DFT results

1. Ba2Sr2La2Cu6O13 [Fmm2]: r2SCAN+U mean Ba Bader volume 23.3 Å3, mean Sr Bader volume 17.3 Å3, mean La Bader volume 17.1 Å3, mean Cu Bader volume 12.1 Å3, mean O Bader volume 13.1 Å3
2. Ag [Fm-3m]: GGA-PBEsol intrinsic resistivity at 300 K 1.6 micro-ohm cm [experiment: resistivity 1.59 μΩ cm (bulk)]
3. orthorhombic GeAsSe(001) covered by orthorhombic ZnSiN2(010): r2SCAN+rVV10 interfacial work of separation 0.65 J/m^2, shortest nearest-neighbour distance across the interface 2.56 Å, dipole-induced potential shift at the interface 1.01 eV
4. FeRu5Si4 [P4/mmm]: optB88-vdW (remark: not the ground state; doubtful) average DOS within approximately ±0.2 eV of the Fermi level 0.417 states/eV per atom
5. TiOSCl6 [P-1]: r2SCAN+U+rVV10 formation energy relative to the convex hull 0.0 meV/atom, density 2.35 g/cm³
6. Y2ScHfP4 [P2/m]: r²SCAN (remark: metallic, and in good metals electrons carry most of the heat) bulk/shear modulus ratio 1.42, speed of longitudinal sound waves 6.24 km s⁻¹, shear-wave speed c_s 3.76 km s⁻¹, mean acoustic wave velocity 4.16 km s⁻¹, Debye temperature 453 K, minimal lattice thermal conductivity (k_min) 1.0 W/(m·K)
7. Y2RhPt3Ge4 [P-4m2]: r²SCAN average QTAIM charge of Y 1.82 e, average QTAIM charge of Rh -0.58 e, average QTAIM charge of Pt -1.32 e, average QTAIM charge of Ge 0.23 e
8. Ru3Rh2Ag [P3m1]: r²SCAN ρ_0 × λ (∥ c) 13.14 10⁻¹⁶ Ω m²
9. Hf4GeSe9 [R-3m]: r2SCAN+rVV10 magnetic moment per atom 0.00 μ_B/atom
10. MgBe2S3 [Cc]: r²SCAN stiffness coefficient c44 43.3 GPa, stiffness coefficient c55 35.2 GPa, stiffness coefficient c66 47.1 GPa, stiffness coefficient c15 15.7 GPa, stiffness coefficient c25 -11.5 GPa, stiffness coefficient c35 -0.9 GPa
11. BaZn2AlGe [I4mm]: GGA-PBEsol B_0 58 GPa
12. a-Si4N2O5, carbon at an interstitial site: HSE (remark: this method failed its lab check in oxides; a learned potential made the glass; HSE06 spreads holes too much in silica) site-to-site spread (1σ) of the (+2/+1) transition level above the valence band maximum 0.61 eV, site-to-site spread (1σ) of the (+1/0) transition level above the valence band maximum 0.85 eV, site-to-site spread (1σ) of the (0/-1) transition level above the valence band maximum 0.59 eV, site-to-site spread (1σ) of the (-1/-2) transition level above the valence band maximum 0.58 eV, site-to-site spread (1σ) of the (+2/0) transition level above the valence band maximum 0.59 eV
13. SrY2F8 [C2/m], -1.5% strain applied along the [001] axis: rev-vdW-DF2 average volume per atom 13.3 Å³/atom
14. Y4C7 [P21/c], B on C's site, site 2a at 0 0 0, in the growth that favours it most: r2SCAN with HSE06 band edges formation energy in the +3 charge state with the Fermi level at the valence band maximum 0.64 eV, formation energy in the +2 charge state with the Fermi level at the valence band maximum 0.92 eV, formation energy in the +1 charge state with the Fermi level at the valence band maximum 1.22 eV, formation energy in the 0 charge state with the Fermi level at the valence band maximum 1.52 eV, formation energy in the -1 charge state with the Fermi level at the valence band maximum 2.53 eV
15. NbNi6Ga [P-6m2]: r²SCAN worst-axis resistivity scaling figure of merit ρ_0 × λ 42.0 ×10⁻¹⁶ Ω m²
16. CaCuZn3 [Cmcm]: r²SCAN stiffness coefficient c11 82.1 GPa, stiffness coefficient c12 66.4 GPa, stiffness coefficient c13 42.8 GPa, stiffness coefficient c22 88.9 GPa, stiffness coefficient c23 65.5 GPa, stiffness coefficient c33 88.4 GPa
17. Sr2AlSbO6 [I4/m]: GGA-PBEsol average volume per atom 11.7 Å³/atom
18. CaLaCrTiO6 [Pc]: r2SCAN+U absolute value of the nuclear quadrupole coupling constant of lanthanum 50.1 MHz, highest-frequency La NQR line 10.3 MHz, Cr-site V_zz 0.146 ×10²¹ V/m², asymmetry parameter of the electric field gradient at Cr 0.57, absolute value of the nuclear quadrupole coupling constant of chromium 0.530 MHz, highest-frequency Cr NQR line 0.279 MHz
19. ScGaO3 [P6_3cm], 300 K: r²SCAN single-grain lattice thermal conductivity κ_l (a axis, 100 nm grain) 7.6 W/(m·K), lattice thermal conductivity along the b axis within a single 100 nm grain 7.6 W/(m·K), c-axis κ_ph within one 100 nm crystallite 7.4 W/(m·K)
20. In2Al4P3Sb3 [P3m1]: TM enthalpy of formation -0.14 eV/atom
21. CaPb2Br2Cl4 [Cm]: rVV10 enthalpy of formation -1.71 eV/atom
22. GeSi5 [I-4m2], -2% strain applied along the [110] axis: GGA-PBEsol lowest q = 0 optical phonon frequency ν_opt (minus sign if imaginary) 103.9 cm⁻¹, lattice thermal conductivity at 300 K, averaged over x, y and z 54.31 W/(m·K), in-plane (⊥ c) lattice thermal conductivity at 300 K 59.55 W/(m·K), average lattice thermal conductivity of the isotopically pure crystal at 300 K 59.24 W/(m·K)
23. Ta4Nb2C5 [C2/m]: r²SCAN stiffness coefficient c44 195 GPa, stiffness coefficient c55 207 GPa, stiffness coefficient c66 175 GPa, stiffness coefficient c15 -32.3 GPa, stiffness coefficient c25 27.7 GPa, stiffness coefficient c35 -4.9 GPa
24. tungsten ditelluride (WTe2) [P-6m2], sheet, 2 layers thick: rev-vdW-DF2 cleaving energy 0.28 J/m^2
25. Ag2CdSiO4 [I-4]: r²SCAN mean optical dielectric constant 4.49
26. SrAu2Se2 [I41/amd], (110) surface: r²SCAN surface energy σ 0.37 J/m^2
27. WCo2Ni [I4/mmm], at 5 GPa: LAK magnetic moment per atom 0.00 μ_B/atom
28. A15 Ti3Ir: r²SCAN average on-site force constant of Ti 113 N/m, average on-site force constant of Ir 156 N/m
29. Mg3Rh4Sn [P4/mmm]: r²SCAN B_0 146 GPa
30. C16H20CoMo6N6O22 [P-1]: r2SCAN+rVV10 enthalpy of formation -0.88 eV/atom
31. Bi2InO5 [Pnma]: r²SCAN average volume per atom 14.8 Å³/atom
32. Cs2NbI4F2 [I4/mmm]: HSE magnitude of the largest Nb magnetic moment within atomic spheres 0.40 μ_B